Simulation summary

Within PET-OMat-S (machine-learned potential), B$_{2}$NP (Pmc2$_{1}$, No. 26) (remark: doubtful) is found to have a Tr(κ$_{L}$)/3 at 300 K of 103.3 W/mK and a κ$_{l}$,avg (300 K, no isotope scattering) of 110.4 W/mK.
Within r²SCAN+U, MnHf2Cl6 (P-3m1) is found to have a V/N of 22.3 A^3/atom.